crystal & space group & theory & remark & result \\
\hline
PtBa2Rb2 & R-3m & r²SCAN+rVV10 & - & net moment per formula unit 0.00 μB \\
TaAlO4 & C2/m & r2SCAN & - & net moment 0.00 μB/formula unit \\
MoNaRbF6 & P312 & r2SCAN & another spin order may be lower & net moment 2.00 μB/formula unit \\
NbTiI6 & C2/m & rev-vdW-DF2 & - & net magnetic moment 0.19 μB/formula unit \\
Sc5Nb6N12 & R-3m & r2SCAN & the magnetic order is undecided & net moment 0.68 μB/formula unit \\
CuMg14VO16 & Pmmm & r²SCAN+U & - & M_tot per f.u. 2.9 Bohr magnetons \\
Rh3Ni3Sc2 & Pmmm & r2SCAN & - & total spin moment 2.51 μB per formula unit \\
VWS4 & P-6m2 & LDA & - & magnetic moment 0.00 μB per formula unit \\
CsH & I41md & r2SCAN & - & total spin moment 0.00 μB/formula unit \\
orthorhombic Ag2SO4 & Fddd & HSE06 & - & magnetic moment per formula unit 0.00 μB \\
GaFe2Rb3O6 & P2221 & r2SCAN & - & magnetic moment per formula unit 0.00 μB \\
CoCr5 & Cmmm & PBEsol & doubtful; another spin order may be lower & total magnetic moment per formula unit 2.62 μB \\
NbKBr6 & F-43m & r2SCAN & - & net magnetic moment 0.00 μB per formula unit \\
ZrGeF6 & Fm-3m & HSE06 & - & net magnetisation 0.00 μB per formula unit \\
Fe2LaSrHO5 & P4/mmm & r²SCAN+U & - & magnetic moment 0.00 μB per formula unit \\
BaCaFe2O5 & P4/mmm & r2SCAN & - & net moment per formula unit 0.00 μB \\